Calculated properties

Calculations on CuRu2O6 in P42/mnm with HSE06 hybrid DFT yield a calculated band gap of 0.9 eV.